formula, symmetry, functional, result
vanadium oxide (V9O22), "P21/m, no. 11", r2SCAN+U, nearest neighbours (V–O) 1.55 Å
Ta-Pt-Al compound TaPtAl, "F-43m, no. 216", r2SCAN, nearest neighbours (Pt–Al) 2.61 Å; nearest neighbours (Ta–Pt) 2.61 Å